crystal; symmetry; method; result
Zr8Pd3In; P4/mmm; r²SCAN; "conventional cell volume 248.9 Å³; number of formula units Z 1; volume per atom 20.74 Å³"
BaI4; P21/c; r2SCAN+rVV10; conventional cell volume (Z = 4) 870.4 Å³
NiZn4; I4/mmm, tetragonal; PET-OMat-S (machine-learned potential); cell volume V (Z = 2) 169.1 Å³
TaRhNi4; F-43m, cubic; HSE; "cell volume 284.3 Å³; number of atoms in the cell 24; volume per atom 11.85 Å³"
Mo6AgNi; Pm-3; MS1; cell volume V (Z = 1) 120.0 Å³
Zn2SnGeO6; R3; MACE-MPA-0 (machine-learned potential); "cell volume V (hexagonal axes) 333.9 Å³; number of formula units Z 3; volume per atom 11.13 Å³"
NbCo4Al3; P4/mmm, tetragonal; HSE; "conventional cell volume 93.84 Å³; number of formula units Z 1"
Ca3SbIBr2; P4/mmm, tetragonal; HSE; "unit cell volume 239.8 Å³; number of atoms in the cell 7"
Li2CrOF5; Cm, monoclinic; HSE; "unit cell volume 205.4 Å³; number of atoms in the cell 18; volume per atom 11.41 Å³"
SnHfO4; Pmmm, orthorhombic; SG4; unit cell volume (Z = 2) 147.5 Å³
Sc2SnO5; C2/c, monoclinic; r2SCAN+rVV10; "cell volume V (32 atoms) 387.8 Å³; volume per atom 12.12 Å³"
ordered In0.75Ga0.25Sb; P-43m, cubic; CHGNet 0.3.0 (machine-learned potential); "unit cell volume 279.4 Å³; number of atoms in the cell 8"
Cd2ZnSSe2; I-4m2; GGA-PBE; "volume of the unit cell 316.1 Å³; number of formula units Z 2"
HfNiGe; Pnma, orthorhombic; r2SCANh; cell volume (12 atoms) 180.8 Å³
RbKZnSe; F-43m; r²SCAN; "unit-cell volume 520.2 Å³; number of atoms in the cell 16"
Ga3PAs2; I-4m2, tetragonal; r2SCAN+rVV10; volume of the unit cell (Z = 2) 260.2 Å³
V7Ir; Im-3m, cubic; HSE; cell volume V (16 atoms) 208.1 Å³
Ba3SrGa4Al2O12Te; Cm; r²SCAN; cell volume V (Z = 2) 915.4 Å³
cubic strontium hafnium oxide; -; GGA-PBE; "cell volume V 71.47 Å³; number of atoms in the cell 5"
CdO (cadmium monoxide); Fm-3m, cubic; PBEsol+D3(BJ); "unit cell volume 101.7 Å³; number of formula units Z 4"
TeO2; Fdd2; HSE; "conventional cell volume (24 atoms) 393.1 Å³; volume per atom 16.38 Å³"
FeGaN2; I-42d, tetragonal; r²SCAN; "unit-cell volume 181.1 Å³; number of atoms in the cell 16; volume per atom 11.32 Å³"
Te4O9; R-3, rhombohedral; rVV10; "volume of the unit cell (hexagonal axes, Z = 6) 1131 Å³; volume per atom 14.51 Å³"
AlSb (aluminium antimonide); -; DFT-LDA; "unit-cell volume 227.0 Å³; number of atoms in the cell 8"